Computed values

Compound & Symmetry & System & Theory & Result \\
\hline
Mn$_{6}$N & C2/m & - & DFT (r2SCAN) & shear modulus 68.8 GPa; Young's modulus 163 GPa; Poisson ratio 0.18; density 6.19 g/cm³; hydrostatic bulk modulus 85.6 GPa; universal anisotropy index 0.13 \\
ScHf$_{3}$C$_{3}$N & I4mm & - & DFT (r2SCAN) & density 10.68 g/cm³; cohesive energy 7.62 eV/atom; states at Fermi level 0.10 per eV per atom \\
ordered Sc$_{2}$S$_{0.5}$Te$_{2.5}$ & C2/m & - & MS-B86bl & calculated band gap 0.00 eV \\
SrHfO3 & P4/mbm & holes & r2SCAN with spin–orbit coupling & Seebeck coefficient at 900 K (doping 1e+18 per cm³) 849 μV/K; Seebeck coefficient at 900 K (doping 1e+19 per cm³) 651 μV/K; Seebeck coefficient at 900 K (doping 1e+20 per cm³) 453 μV/K; Seebeck coefficient at 900 K (doping 1e+21 per cm³) 262 μV/K \\